First-principles data

| Crystal | Space group | Case | Functional | Remark | Result |
|---|---|---|---|---|---|
| In2SnTe | I-42d | holes | HSE06 + spin-orbit coupling | - | maximum PF/τ at 300 K with a Seebeck coefficient of at least 100 μV/K in magnitude 5.0 ×10¹⁰ W/(m K² s); maximum PF/τ at 600 K with a Seebeck coefficient of at least 100 μV/K in magnitude 17 ×10¹⁰ W/(m K² s) |
| rutile TiO2 | P42/mnm | electrons | r2SCAN + spin-orbit coupling | - | thermopower S with 1e+18 carriers/cm³ at 600 K -817 μV/K; thermopower S with 1e+19 carriers/cm³ at 600 K -619 μV/K; thermopower S with 1e+20 carriers/cm³ at 600 K -422 μV/K; thermopower S with 1e+21 carriers/cm³ at 600 K -230 μV/K |
| monoclinic ScSr₂SbO₆ | - | O vacancy (VO), site 4e at 0.31 0.23 0.03 | r2SCAN with HSE06 band edges | further charges may be stable | number of unpaired electrons (q = +2) 0.00; number of unpaired electrons (q = +1) 1; number of unpaired electrons (q = 0) 0.00 |
| β-Al1.25In0.25Ga0.5O3/β-Ga2O3 on β-Al1.25In0.25Ga0.5O3(010) | - | - | a dielectric-dependent hybrid + spin-orbit coupling | this method failed a lab check: barrier for holes | Ev(β-Al₁.₂₅In₀.₂₅Ga₀.₅O₃) - Ev(β-Ga₂O₃) -0.133 eV |
| Pt₆Cu₅B (platinum copper boride) | Immm, no. 71 | - | r2SCAN | - | absorptive part of the interband relative permittivity at 0.5 eV 78; absorptive part of the interband relative permittivity at 0.75 eV 50; absorptive part of the interband relative permittivity at 1 eV 35; absorptive part of the interband relative permittivity at 1.25 eV 27; absorptive part of the interband relative permittivity at 1.5 eV 23; absorptive part of the interband relative permittivity at 2 eV 22 |
| BaSrCaSeO6 | F-43m | - | r2SCAN | - | energy above the convex hull 10 meV per atom; energy of cohesion 4.92 eV per atom; mass density 5.48 g/cm3 |
| Mg₅NiO₆ (magnesium nickel oxide) | C2/m, no. 12 | - | HSE06 | - | optical permittivity ε_opt 3.24; refr. index 1.80; refractive index anisotropy (Δn) 0.002; electronic zero-frequency reflectivity R(0) 0.082; electronic part of the polarisability (αel) 11.3 Å³ per formula unit |
| Cs2TiBr6 | Fm-3m | - | HSE06 | - | computed min. direct gap 2.877 eV |